Simulation summary

| Compound | Space group | Case | Theory | Remark | Result | experiment |
|---|---|---|---|---|---|---|
| MnIn2IO8 | Cmmm | - | r2SCAN | - | splitting between the top valence band and the next same-spin band 0.37 eV | - |
| Mn5FeCo6 | Cmmm | - | r2SCAN | - | bulk modulus B 208 GPa | - |
| cubic BAs | F-43m | vacancy of As next to interstitial H | HSE06 | v_As–H_i(0) can rearrange into a lower defect; v_As–H_i can rearrange into a lower defect | total spin moment for q = 0 0 μ_B | - |
| MgCdSi2P4 | I-4 | - | r2SCAN | - | Fröhlich αe 0.27; large-polaron binding energy Ep (electrons) 13.2 meV; large-polaron mass m_pol (electrons) 0.413 m0; Fröhlich polaron coupling constant αh of valence-band holes 0.29; Fröhlich polaron binding energy for holes 14.1 meV | - |
| Sn3GeO5 | P2_1 | - | r2SCAN | - | average phonon frequency of the Sn atoms 121 cm-1; average phonon frequency of the Ge atoms 287 cm-1; average phonon frequency of the O atoms 400 cm-1 | - |
| Sr2LaInSe4 | P2/m | - | r2SCAN+rVV10 | - | shear modulus G 24.3 GPa; modulus of elasticity 61.8 GPa; Poisson's coefficient ν 0.27; D_calc 5.08 g cm⁻³; modulus of hydrostatic compression 45.3 GPa; universal anisotropy index A^U 1.5 | - |
| La2PdSi3 | P6/mmm | - | r2SCAN | - | mean atoms-in-molecules (AIM) charge on La 1.52 e; mean atoms-in-molecules (AIM) charge on Pd -1.15 e; mean atoms-in-molecules (AIM) charge on Si -0.63 e | - |
| NaP3O4Br2 | Amm2 | - | mTASK | - | average electron effective mass 0.45 m0 | - |
| Al5CO4N | P3 | - | r2SCAN | - | D_calc 2.91 g cm⁻³; formation energy ΔEcp relative to the most competing phases -7 meV atom⁻¹; atomization energy per atom 6.15 eV per atom | - |
| BaIr2Sb2 | P2_1/m | - | r2SCAN | - | imaginary dielectric function ε2 (interband only) at 3 eV 7.5; imaginary dielectric function ε2 (interband only) at 5 eV 8.1 | - |
| Zn3BeO4 | I-42m | temperature: 300 | Boltzmann equation in PBEsol | - | average lattice thermal conductivity at room temperature from the Boltzmann transport equation (PBEsol) 21.96 W/(m·K); lattice thermal conductivity along the least conductive direction at room temperature (BTE, PBEsol) 20.48 W/(m·K); PBEsol-BTE phonon thermal conductivity anisotropy factor (maximum/minimum) at room temperature 1.11; mean relative phonon linewidth at room temperature (BTE, PBEsol) 0.92 %; relative contribution of phonon coherences to the lattice thermal conductivity at room temperature (BTE, PBEsol) 0.87 % | - |
| NdIrSi | P213 | (100) surface, ending in Si over Nd | r2SCAN | - | Δz of surface Si (positive away from the slab center) -0.20 angstrom | - |
| MnRh2Te2Se2 | C2/m | at 600 K | r2SCAN | metallic, and in good metals electrons carry most of the heat; the lattice part leaves out scattering by electrons, so may be too high | phonon thermal conductivity 1.6 W/(m·K); phonon thermal conductivity of the isotopically pure crystal 1.6 W/(m·K); phonon thermal conductivity for a grain size of 100 nm 1.4 W/(m·K); phonon thermal diffusivity Dph 0.85 mm²/s; volumetric heat capacity at constant volume 1.89 MJ/(m³ K); heat-capacity-weighted anharmonic linewidth (% of frequency) 4.2 | - |
| Sc6ZnP2 | P-62m | - | r2SCAN | - | unscreened plasma energy of the conduction electrons 1.99 eV; lowest bare plasma energy over all polarisations 1.64 eV; lowest plasmon energy 15.59 eV; −Re(ε)/Im(ε) at a wavelength of 633 nm 0.12; solar-weighted absorptance of an optically thick sample 52 %; luminous transmittance of a 10 nm thick film 37 % | - |
| Heusler NbCo2Al | Fm-3m | +1.6% biaxial strain in the (001) plane | rSCAN | - | magnetic moment per atom 0.50 μB/atom | unstrained NbCo2Al (Fm-3m): saturation moment per atom 0.338 μB (at 4.2 or 5 K) |
| Na3AgO2 | Ibam | native Na interstitial (Na(i)) | r2SCAN with HSE06 band edges | - | (+/0) level relative to the valence band maximum 2.08 eV; (+/0) level's depth below the conduction band minimum 0.20 eV | - |